First-principles data

La2WO6 [P212121, #19] / DFT (r2SCAN) / atomization energy per atom with SOC: 6.85 eV atom⁻¹
CaY5Ag4 [P4/mmm, #123] / DFT (r2SCAN) / average partial charge on calcium by Bader partitioning: 1.10 e / average partial charge on yttrium by Bader partitioning: 1.18 e / average partial charge on silver by Bader partitioning: -1.76 e